Computed values

Hf2Ge (I4/mcm, #140) | r2SCAN meta-GGA | number of 5d electrons per hafnium atom in filled states 3.1 | centre of gravity of the occupied Hf 5d states with respect to the Fermi energy -1.68 eV | number of 4s electrons per germanium atom in filled states 1.2 | centre of gravity of the occupied Ge 4s states with respect to the Fermi energy -9.19 eV | number of 4p electrons per germanium atom in filled states 3.0 | centre of gravity of the occupied Ge 4p states with respect to the Fermi energy -3.35 eV
HfSe2Cl12 (Fdd2, #43) | r2SCAN+rVV10 | number of 5d electrons per hafnium atom in filled states 2.4 | number of 4p electrons per selenium atom in filled states 2.9 | number of 3p electrons per chlorine atom in filled states 5.3 | occupied Cl 3p band centre relative to the VBM -1.59 eV
Cu4Ca3Ge4 (Immm, #71) | r2SCAN meta-GGA | number of 3d electrons per copper atom in filled states 9.7 | centre of gravity of the occupied Cu 3d states with respect to the Fermi energy -2.98 eV | number of 4s electrons per germanium atom in filled states 1.6 | centre of gravity of the occupied Ge 4s states with respect to the Fermi energy -8.40 eV | number of 4p electrons per germanium atom in filled states 3.6 | centre of gravity of the occupied Ge 4p states with respect to the Fermi energy -2.36 eV
Sn2RhNi (P-3m1, #164) | r2SCAN meta-GGA | number of 5p electrons per tin atom in filled states 2.5 | centre of gravity of the occupied Sn 5p states with respect to the Fermi energy -3.29 eV
SnBaO3 (Pnma, #62) | r2SCAN meta-GGA | number of 2p electrons per oxygen atom in filled states 5.1 | occupied O 2p band centre relative to the VBM -1.41 eV
Pu3AgK4S8 (C2/m, #12) | r2SCAN+rVV10 | number of 3p electrons per potassium atom in filled states 6.0 | centre of gravity of the occupied K 3p states with respect to the Fermi energy -13.87 eV | number of 4d electrons per silver atom in filled states 9.9 | centre of gravity of the occupied Ag 4d states with respect to the Fermi energy -3.00 eV | number of 6d electrons per plutonium atom in filled states 2.3 | number of 5f electrons per plutonium atom in filled states 5.1
MoGaAl (P1) | r2SCAN meta-GGA | number of 4d electrons per molybdenum atom in filled states 5.5 | centre of gravity of the occupied Mo 4d states with respect to the Fermi energy -2.15 eV | number of 4s electrons per gallium atom in filled states 1.0 | centre of gravity of the occupied Ga 4s states with respect to the Fermi energy -6.76 eV | number of 4p electrons per gallium atom in filled states 2.1 | centre of gravity of the occupied Ga 4p states with respect to the Fermi energy -3.65 eV
CuNi3Ca2 (R-3m, #166) | r2SCAN meta-GGA | number of 3d electrons per nickel atom in filled states 9.0 | centre of gravity of the occupied Ni 3d states with respect to the Fermi energy -1.51 eV | number of 3d electrons per copper atom in filled states 9.8 | centre of gravity of the occupied Cu 3d states with respect to the Fermi energy -3.23 eV
AlHo (Pbcm, #57) | r2SCAN meta-GGA | number of 5d electrons per holmium atom in filled states 2.1 | centre of gravity of the occupied Ho 5d states with respect to the Fermi energy -1.70 eV | number of 3p electrons per aluminum atom in filled states 2.3 | centre of gravity of the occupied Al 3p states with respect to the Fermi energy -2.38 eV
Zn2CdTe3 (Cc, #9) | r2SCAN+rVV10 | number of 4d electrons per cadmium atom in filled states 10 | occupied Cd 4d band centre relative to the VBM -8.41 eV | number of 3d electrons per zinc atom in filled states 10 | occupied Zn 3d band centre relative to the VBM -6.85 eV | number of 5s electrons per tellurium atom in filled states 1.9 | occupied Te 5s band centre relative to the VBM -11.06 eV
SnGa2Ba (Pnma, #62) | r2SCAN meta-GGA | number of 5s electrons per tin atom in filled states 1.4 | centre of gravity of the occupied Sn 5s states with respect to the Fermi energy -7.28 eV | number of 5p electrons per tin atom in filled states 2.7 | centre of gravity of the occupied Sn 5p states with respect to the Fermi energy -3.00 eV
AlMnKF6 (Pnma, #62) | r2SCAN+U | number of 2p electrons per fluorine atom in filled states 5.7 | occupied F 2p band centre relative to the VBM -4.56 eV
Ni3Cu2Ge (Cmmm) | r2SCAN meta-GGA | number of 4p electrons per germanium atom in filled states 3.1 | centre of gravity of the occupied Ge 4p states with respect to the Fermi energy -4.91 eV
FeZrHfSi2 (C2/m, #12) | r2SCAN meta-GGA | number of 5d electrons per hafnium atom in filled states 3.2 | centre of gravity of the occupied Hf 5d states with respect to the Fermi energy -2.18 eV | number of 4d electrons per zirconium atom in filled states 3.2 | centre of gravity of the occupied Zr 4d states with respect to the Fermi energy -2.57 eV | number of 3d electrons per iron atom in filled states 6.9 | centre of gravity of the occupied Fe 3d states with respect to the Fermi energy -2.24 eV
Hf6C4As (Cmcm, #63) | r2SCAN meta-GGA | number of 5d electrons per hafnium atom in filled states 2.9 | number of 2p electrons per carbon atom in filled states 3.4 | centre of gravity of the occupied C 2p states with respect to the Fermi energy -3.50 eV | number of 4s electrons per arsenic atom in filled states 1.5 | centre of gravity of the occupied As 4s states with respect to the Fermi energy -12.29 eV | number of 4p electrons per arsenic atom in filled states 3.8
Ni2Cu (Immm) | r2SCAN meta-GGA | number of 3d electrons per nickel atom in filled states 8.8 | centre of gravity of the occupied Ni 3d states with respect to the Fermi energy -2.07 eV | number of 3d electrons per copper atom in filled states 9.7 | centre of gravity of the occupied Cu 3d states with respect to the Fermi energy -3.12 eV
SrPdGe (I41md) | r2SCAN meta-GGA | number of 4d electrons per palladium atom in filled states 9.4 | centre of gravity of the occupied Pd 4d states with respect to the Fermi energy -3.17 eV | number of 4s electrons per germanium atom in filled states 1.6 | centre of gravity of the occupied Ge 4s states with respect to the Fermi energy -8.38 eV | number of 4p electrons per germanium atom in filled states 3.3 | centre of gravity of the occupied Ge 4p states with respect to the Fermi energy -2.15 eV
Sn3Sc7N2 (I4/mmm, #139) | r2SCAN meta-GGA | number of 3d electrons per scandium atom in filled states 1.8 | centre of gravity of the occupied Sc 3d states with respect to the Fermi energy -2.51 eV | number of 5s electrons per tin atom in filled states 1.4 | centre of gravity of the occupied Sn 5s states with respect to the Fermi energy -8.09 eV | number of 5p electrons per tin atom in filled states 3.4 | centre of gravity of the occupied Sn 5p states with respect to the Fermi energy -2.61 eV
Cr2MnRbO8 (P-1, #2) | r2SCAN+U | number of 4p electrons per rubidium atom in filled states 6.0 | occupied Rb 4p band centre relative to the VBM -8.72 eV | number of 3d electrons per manganese atom in filled states 4.8 | occupied Mn 3d band centre relative to the VBM -3.63 eV | number of 3d electrons per chromium atom in filled states 3.9 | occupied Cr 3d band centre relative to the VBM -4.37 eV
AlGa2CuIr2Ti3 (Amm2, #38) | r2SCAN meta-GGA | number of 3d electrons per titanium atom in filled states 2.8 | centre of gravity of the occupied Ti 3d states with respect to the Fermi energy -2.40 eV | number of 5d electrons per iridium atom in filled states 8.0 | centre of gravity of the occupied Ir 5d states with respect to the Fermi energy -3.56 eV | number of 3d electrons per copper atom in filled states 9.6 | centre of gravity of the occupied Cu 3d states with respect to the Fermi energy -4.18 eV
NiZnHgF6 (P-31c, #163) | r2SCAN+U | number of 2p electrons per fluorine atom in filled states 5.7 | occupied F 2p band centre relative to the VBM -3.00 eV
Rh9YLa2 (R-3m, #166) | r2SCAN meta-GGA | number of 5d electrons per lanthanum atom in filled states 2.2 | centre of gravity of the occupied La 5d states with respect to the Fermi energy -2.44 eV | number of 4f electrons per lanthanum atom in filled states 0.2 | centre of gravity of the occupied La 4f states with respect to the Fermi energy -1.68 eV | number of 4d electrons per yttrium atom in filled states 1.8 | centre of gravity of the occupied Y 4d states with respect to the Fermi energy -2.56 eV
Ti5La4Te3O24 (P1, #1) | r2SCAN meta-GGA | number of 5s electrons per tellurium atom in filled states 1.0 | occupied Te 5s band centre relative to the VBM -9.37 eV | number of 5p electrons per tellurium atom in filled states 1.4 | occupied Te 5p band centre relative to the VBM -5.89 eV | number of 2p electrons per oxygen atom in filled states 4.9 | occupied O 2p band centre relative to the VBM -3.17 eV
Ni3TeO8 (P2) | r2SCAN+U | number of 3d electrons per nickel atom in filled states 8.0 | centre of gravity of the occupied Ni 3d states with respect to the Fermi energy -3.54 eV | number of 5s electrons per tellurium atom in filled states 0.7 | centre of gravity of the occupied Te 5s states with respect to the Fermi energy -10.18 eV | number of 5p electrons per tellurium atom in filled states 1.2 | centre of gravity of the occupied Te 5p states with respect to the Fermi energy -6.06 eV